DFT results

In<sub>3</sub>Se<sub>4</sub> (R-3m, rhombohedral)
functional: r²SCAN+rVV10
elastic constant C<sub>11</sub>: 96.9 GPa
elastic constant C<sub>12</sub>: 37.2 GPa
elastic constant C<sub>13</sub>: 21.4 GPa
elastic constant C<sub>33</sub>: 45.1 GPa
elastic constant C<sub>44</sub>: 12.9 GPa
elastic constant C<sub>14</sub>: 1.3 GPa

Cs<sub>2</sub>SiCl<sub>4</sub>Br<sub>2</sub> (I4/mmm, tetragonal)
functional: GGA-PBEsol
remark: doubtful
harmonic mean of the directional hole effective masses: 1.476 m_e

PrAuPb (P6<sub>3</sub>/mmc, hexagonal)
functional: r²SCAN
density of states at the Fermi level with spin-orbit coupling: 0.33 per eV per atom

Ti<sub>2</sub>MnNiGe<sub>2</sub> (P2<sub>1</sub>/m, monoclinic)
functional: r²SCAN+rVV10
atomic volume: 14.2 Å³ per atom

FePt<sub>6</sub>Zn (P4/mmm, tetragonal)
functional: r²SCAN
calculated fundamental gap including spin–orbit effects: 0.00 eV

Bi<sub>2</sub>MgTe<sub>4</sub> (R-3m, rhombohedral), absolute temperature 300 K
functional: r²SCAN+rVV10
lattice contribution to the thermal conductivity along a within one grain of size 100 nm: 1.5 W/mK
b-axis κ<sub>ph</sub> within one 100 nm crystallite: 1.5 W/mK
single-grain lattice thermal conductivity κ<sub>l</sub> (c axis, 100 nm grain): 0.40 W/mK

MgNiRh (Imma)
functional: r²SCAN
R at λ = 450 nm: 61 %
R at λ = 550 nm: 64 %
R at λ = 633 nm: 69 %
R at λ = 650 nm: 70 %

Ni<sub>2</sub>CuZn (Cm, monoclinic)
functional: r²SCAN
resistivity–mean free path product along the worst axis: 9.59 ×10⁻¹⁶ Ω m²

Ti5Ni6Zn (Immm)
functional: r²SCAN
titanium 3d occupation number per atom: 3.0
E<sub>F</sub>-referenced center of mass of the occupied Ti 3d partial DOS: -2.44 eV
nickel 3d occupation number per atom: 8.8
E<sub>F</sub>-referenced center of mass of the occupied Ni 3d partial DOS: -2.51 eV
zinc 3d occupation number per atom: 9.9
E<sub>F</sub>-referenced center of mass of the occupied Zn 3d partial DOS: -7.26 eV

YbClF (P4/nmm), at 300 K
functional: r²SCAN
frequency below which phonons contribute 50% of κ<sub>L</sub>: 48 1/cm
frequency below which phonons contribute 90% of κ<sub>L</sub>: 259 1/cm

reidite (ZrSiO<sub>4</sub>) (I4<sub>1</sub>/a, tetragonal), V<sub>Si</sub>, growth conditions giving the lowest defect formation energy
functional: r²SCAN with HSE06 band edges
remark: further charges may be stable
charge-state +4 formation energy (E<sub>F</sub> at the VB maximum): 3.61 eV
charge-state +3 formation energy (E<sub>F</sub> at the VB maximum): 2.82 eV
charge-state +2 formation energy (E<sub>F</sub> at the VB maximum): 3.45 eV
charge-state +1 formation energy (E<sub>F</sub> at the VB maximum): 4.78 eV
charge-state 0 formation energy (E<sub>F</sub> at the VB maximum): 6.63 eV
charge-state -1 formation energy (E<sub>F</sub> at the VB maximum): 8.47 eV

trirutile Bi<sub>2</sub>MgO<sub>6</sub>, Cr<sub>Mg</sub>
functional: r²SCAN with HSE06 band edges
remark: further charges may be stable
triple donor level (3+/2+) above E<sub>v</sub>: 0.46 eV
triple donor level (3+/2+) below E<sub>c</sub>: 0.58 eV

(NH<sub>4</sub>)<sub>2</sub>NbCl<sub>6</sub> (Fm-3m, cubic)
functional: HSE
calculated band gap: 1.44 eV

Sr<sub>2</sub>AgAu<sub>4</sub>Si<sub>3</sub> (P-4m2, tetragonal)
functional: r²SCAN
DOS at E<sub>F</sub>: 0.32 per eV per atom

Ca<sub>2</sub>Hf<sub>3</sub>O<sub>8</sub> (C2/m, monoclinic), negative charge carriers (e⁻)
functional: r²SCAN with spin–orbit coupling
thermoelectric power at 900 K and a carrier density of 1e+18 cm⁻³: -682 μV/K
thermoelectric power at 900 K and a carrier density of 1e+19 cm⁻³: -484 μV/K
thermoelectric power at 900 K and a carrier density of 1e+20 cm⁻³: -292 μV/K
thermoelectric power at 900 K and a carrier density of 1e+21 cm⁻³: -137 μV/K

InAlCl<sub>6</sub> (C2, monoclinic)
functional: r²SCAN with spin–orbit coupling
spin splitting of the valence band: 12 meV
VB spin-splitting coefficient α: 0.07 eV Å
spin splitting Δ<sub>CB</sub>: 0.00 meV

La<sub>4</sub>SbP<sub>2</sub>Te (P2/m, monoclinic)
functional: PET-OMAD-S (machine-learned potential)
remark: without LO-TO splitting
top zone-centre optical mode: 230 1/cm

Ca<sub>2</sub>GeS<sub>3</sub> (Immm, orthorhombic)
functional: r²SCAN with spin–orbit coupling
σ/τ (undoped, 900 K): 0.00064 ×10¹⁸ per Ω m s

rhombohedral CuTi<sub>2</sub>S<sub>4</sub>
functional: r²SCAN
formation energy from the elements: -1.34 eV atom⁻¹

α-VTeO4 (P21/c), at 300 K
functional: r²SCAN+U+rVV10
median group velocity of heat-carrying phonons along the direction of lowest thermal conductivity: 1.4 km/s
median lifetime of heat-carrying phonons along the direction of lowest thermal conductivity: 8.3 ps

GdVO<sub>4</sub> (100) on Ge<sub>2</sub>As<sub>2</sub>Te<sub>5</sub> (0001)
functional: r²SCAN+rVV10 with HSE06 band edges
remark: 4f levels left out
ΔE<sub>v</sub> (GdVO<sub>4</sub> relative to Ge<sub>2</sub>As<sub>2</sub>Te<sub>5</sub>): -3.73 eV
ΔE<sub>c</sub> (GdVO<sub>4</sub> relative to Ge<sub>2</sub>As<sub>2</sub>Te<sub>5</sub>): 0.282 eV

Sr<sub>2</sub>YAlAg<sub>2</sub>Se<sub>6</sub> (Cm, monoclinic)
functional: GGA-PBEsol
harmonic mean of the directional hole effective masses: 0.288 m_e
G<sub>Hill</sub>: 26.88 GPa
Hill Young's modulus E<sub>H</sub>: 69.75 GPa
VRH Poisson's ratio: 0.297
longitudinal wave speed c<sub>L</sub> in a polycrystal: 4.040 km/s

NbCuGa<sub>2</sub> (P4/mmm, tetragonal)
functional: r²SCAN
scattering efficiency of the most intense Raman band: 0 ×10⁻⁹ per cm per sr
total Raman scattering efficiency: 0 ×10⁻⁹ per cm per sr

CIN (R3m, rhombohedral)
functional: r²SCAN+D3(BJ)
bulk modulus B: 11 GPa